{"formula": "MgSiO3 (1 0 0) surface", "sg": "P-1", "xc": "r²SCAN", "surface ionization energy [eV]": 7.26}
{"formula": "clinopyroxene FeCaGe2O6", "xc": "r2SCAN+U", "remark": "without LO-TO splitting", "ω_max(Γ) [cm⁻¹]": 837}
{"formula": "FeRhPt14", "sg": "Amm2", "xc": "r²SCAN", "total magnetic moment per atom [μB per atom]": 0.59}
{"formula": "gadolinium copper oxide Gd3CuO6", "sg": "P-1", "case": "temperature: 300", "xc": "Boltzmann equation in r2SCAN+U", "mean relative phonon linewidth at 300 K (BTE, r2SCAN+U) [%]": 2.60, "coherence fraction κC/κL at 300 K (r2SCAN+U, BTE) [%]": 12.62}
{"formula": "calcium bismuth oxide CaBiO3", "sg": "C2/c", "xc": "r²SCAN", "shear elastic modulus [GPa]": 49.2, "E-modulus [GPa]": 130, "Poisson coefficient": 0.32, "ρ [g/cc]": 6.77, "bulk modulus (K) [GPa]": 120, "universal anisotropy index A^U": 0.42}
{"formula": "intermetallic Tc3Fe9Co", "sg": "P1", "xc": "r²SCAN", "shear elastic modulus [GPa]": 85, "E-modulus [GPa]": 223}
{"formula": "nickel gallium selenide Ni5GaSe2", "sg": "I4/mmm", "xc": "r2SCAN+rVV10", "compression modulus [GPa]": 59}
{"formula": "GeO2", "sg": "I4/m", "xc": "DD-RSH-CAM with spin-orbit coupling", "calculated Eg^dir − Eg (DD-RSH-CAM) [eV]": 0.00}
{"formula": "ZnAs2O4", "sg": "P4_2/mbc", "case": "T/K = 600", "xc": "r²SCAN", "κL [W m-1 K-1]": 1.7, "κ_lat without phonon-isotope scattering [W m-1 K-1]": 1.7, "polycrystalline lattice thermal conductivity (100 nm grain size) [W m-1 K-1]": 1.5, "lattice contribution to the thermal diffusivity [mm²/s]": 0.62, "CV [MJ/(m³ K)]": 2.71, "heat-capacity-weighted anharmonic linewidth-to-frequency ratio in percent": 7.5}
{"formula": "marcasite-type FeSe2", "sg": "Pnnm", "xc": "LDA", "total magnetic moment per atom [μB per atom]": 0.00}
{"formula": "intermetallic Pt2AuSn6", "sg": "P-31m", "xc": "r²SCAN", "compression modulus [GPa]": 79}
{"formula": "Y4Hf4N9", "sg": "Immm", "case": "(103) surface", "xc": "r²SCAN", "specific surface energy [J m⁻²]": 1.26}